First-principles data

Crystal  Space group  System  Method  Remark  Result  experimental value
Mg5CaP4  P-3m1  temperature: 600 K  r²SCAN  -  lattice thermal conductivity 1.6 W/(m K); isotopically pure lattice thermal conductivity 1.6 W/(m K); lattice thermal conductivity in 100 nm grains 1.4 W/(m K); lattice thermal diffusivity 0.80 mm²/s; isochoric heat capacity 1.96 MJ/(m³ K); heat capacity weighted anharmonic linewidth percent of frequency 7.1  -
SnPtU  P-62m  -  r²SCAN  -  states at the Fermi level per eV per atom of its element (U 6d) 0.36; states at the Fermi level per eV per atom of its element (U 5f) 0.71; states at the Fermi level per eV per atom of its element (Pt 5d) 0.15; states at the Fermi level per eV per atom of its element (Sn 5s) 0.040; states at the Fermi level per eV per atom of its element (Sn 5p) 0.18  -
MnTe  F-43m  at 300 K  r2SCAN+rVV10  -  median free path (heat carriers) 250 nm; median speed (heat carriers) 1.7 km/s; median lifetime (heat carriers) 130 ps  -
KAgCd2Cl6  C2/c  -  r2SCAN+rVV10  -  field gradient Vzz (Cd) 3.82 ×10²¹ V/m²; field gradient's asymmetry (Cd) 0.97  -
Pr2Pd2Pb  P4/mbm  -  r²SCAN  -  reflectance (450 nm) 54 %; reflectance (550 nm) 45 %; reflectance (633 nm) 48 %; reflectance (650 nm) 48 %  -
RuRhS4  P2_1/c  -  r²SCAN  -  log moment slope with log volume 6.01; hydrostatic bulk modulus 153 GPa  -
OsTl2Cl4F2  C2/m  -  r2SCAN+rVV10  -  electron density of states mass 10 m_e; effective density of conduction states at 300 K 8.4e+20 per cm³; distance to the next conduction band of its spin 0.00 eV; hole mass 5.8 m_e; hole density of states mass 8.6 m_e; effective density of valence states at 300 K 6.4e+20 per cm³  -
C2H14N6O6P2Zn  Fdd2  -  r2SCAN+rVV10  -  electron effective mass 1.20 electron masses  -
SnMnMg2O6  Ibca  -  r2SCAN+U+rVV10  -  density 5.00 g/cm³; energy above competing phases 63 meV/atom  -
NaBa4Sb3O12  Im-3m  N on O's site, site 12d at 0.25 0 0.5, in the growth that favours it most  r2SCAN with HSE06 band edges  -  formation energy with Fermi level in mid gap 3.33 eV  -
Sc6MoO12  R-3  Mn substituting for Sc, 1 in 18  PBEsol+DMFT  -  largest lasting moment of a d shell in the paramagnet 3.898 μB; largest instantaneous moment of a d shell 3.983 μB  -
amorphous W50Ir40Ta10  -  -  r²SCAN  a learned potential made the glass; this method failed its lab check  total thermal conductivity (600 K) 9.98 W/(m K)  -
Ta3LaO9  C2/m  -  HSE06  -  calculated band gap 3.8 eV  Ta3LaO9 (perovskite): band gap = 3.87 eV
PdCs5O2Se  P4/mmm  -  r2SCAN+rVV10  -  volume 36 Å³ per atom  -
Zn3As2Se6  I-43m  Cu substituting for Zn  the study of a defect (r2SCAN+rVV10, against HSE06's band edges, with one trapped carrier's self-interaction removed)  -  defect's formation energy in mid-gap, under the growth that favours it 0.18 eV  -
CuRuScMg  F-43m  -  HSE12s  -  calculated band gap 0.0 eV  -
ZnCdTe2  P-4m2  n-type carriers  r2SCAN+SOC  -  Seebeck coefficient at 300 K (doping 1e+18 per cm³) -208 μV/K; Seebeck coefficient at 300 K (doping 1e+19 per cm³) -69 μV/K  -
Pt4IrFe3  Pmma  -  r²SCAN  -  magnetic moment 1.4 μB per atom  -
Mo5RhIr4  P4/mmm  -  r²SCAN  -  elastic constant (C11) 656 GPa; elastic constant (C12) 93.5 GPa; elastic constant (C13) 218 GPa; elastic constant (C33) 548 GPa; elastic constant (C44) 224 GPa; elastic constant (C66) 98.2 GPa  -
orthorhombic SiP2  Pbam  O substituting for P, Wyckoff position 4g (0.17, 0.3, 0), chemical potential limit giving the lowest defect formation energy  r2SCAN+rVV10 with HSE06 band edges  -  formation energy with Fermi level in mid gap 2.46 eV  -
PbBa3Cl4F4  P4mm  -  the Bethe-Salpeter equation for an X-ray absorption spectrum (on r2SCAN's bands)  at one of Cl's 4 sites  cross-section at the first peak of the Cl K edge by the Bethe-Salpeter equation 0.24 Mb  -
MgIr3B4  Cmcm  -  r²SCAN  -  density 12.45 g/cm³; energy above competing phases 42 meV/atom; cohesive energy 6.31 eV/atom; states at Fermi level 0.17 per eV per atom  -
AgPdSc  Cmcm  -  PET-MAD-S 1.6 (machine-learned potential)  -  shear modulus (Hill average) 30.71 GPa; Young's modulus (Hill average) 83.34 GPa; Poisson's ratio (Hill average) 0.357; longitudinal speed of sound in a polycrystal 4.111 km/s; transverse speed of sound in a polycrystal 1.940 km/s; elastic Debye temperature 249.9 K  -
hexagonal La2O3  P-3m1  N on O's site next to Si on La's site  HSE06  -  net spin moment (charge +3) 1 μB; net spin moment (charge +2) 0 μB; net spin moment (charge 0) 0 μB; net spin moment (charge -2) 0 μB  -
non-crystalline 77.6SiO2·22.4Na2O  -  -  r2SCAN+rVV10  a learned potential made the glass; this method failed its lab check; its conductivities tend to be low  Allen-Feldman thermal conductivity (100 K) 0.438 W/(m K); Allen-Feldman thermal conductivity (150 K) 0.587 W/(m K); Allen-Feldman thermal conductivity (200 K) 0.688 W/(m K); Allen-Feldman thermal conductivity (250 K) 0.759 W/(m K); Allen-Feldman thermal conductivity (400 K) 0.886 W/(m K); Allen-Feldman thermal conductivity (500 K) 0.932 W/(m K)  -
Sn2Ba4O  P2_1/m  -  HSE06+SOC  -  undoped conductivity over relaxation time (best conducting, 300 K) 5.4 ×10¹⁸ per Ω m s; undoped conductivity over relaxation time (best conducting, 600 K) 12 ×10¹⁸ per Ω m s; undoped conductivity over relaxation time (best conducting, 900 K) 18 ×10¹⁸ per Ω m s; undoped conductivity over relaxation time (second, 300 K) 4.3 ×10¹⁸ per Ω m s; undoped conductivity over relaxation time (second, 600 K) 7.1 ×10¹⁸ per Ω m s; undoped conductivity over relaxation time (second, 900 K) 9.9 ×10¹⁸ per Ω m s  -
Na6OSI2  Fm-3m  -  r²SCAN  -  electron density of states mass 0.30 m_e; effective density of conduction states at 300 K 4.1e+18 per cm³; distance to the next conduction band 1.68 eV; hole mass 4.6 m_e; hole density of states mass 8.1 m_e; effective density of valence states at 300 K 5.8e+20 per cm³  -
AlPbO3  P-31m  -  PBEsol  -  volume 15 Å³ per atom  -
Sn2Ru2LaB  P4/mmm  -  r²SCAN  metallic, and in good metals electrons carry most of the heat  bulk over shear modulus 1.65; longitudinal sound speed 5.36 km/s; transverse sound speed 3.10 km/s; mean sound speed 3.44 km/s; Debye temperature 386 K; minimum lattice thermal conductivity 0.91 W/(m K)  -
TiNpCdO6  P-31c  -  r²SCAN  -  energy above hull 37 meV/atom; cohesive energy 5.74 eV/atom; density 6.99 g/cm³; formation energy with spin-orbit coupling -2.756 eV/atom  -
(VO)2F4·3H2O  C2/c  -  r2SCAN+U+rVV10  -  electron mass (normal to the bc plane) 38 m_e  -
LaOSe  Cmce  n-type carriers  r2SCAN+SOC  The undoped crystal's own electrons and holes change the coefficient by 10 μV/K or more up to 10¹⁹ per cm³ at 900 K, and the second set's often at heavier doping and lower temperature too. Those values hang on the gap, and on giving electrons and holes the same relaxation time. r2SCAN usually makes a gap too narrow. HSE06 gives these bands a gap of 1.38 eV  Seebeck coefficient at 600 K (doping 1e+18 per cm³) -759 μV/K; Seebeck coefficient at 600 K (doping 1e+19 per cm³) -564 μV/K; Seebeck coefficient at 600 K (doping 1e+20 per cm³) -365 μV/K; Seebeck coefficient at 600 K (doping 1e+21 per cm³) -164 μV/K  -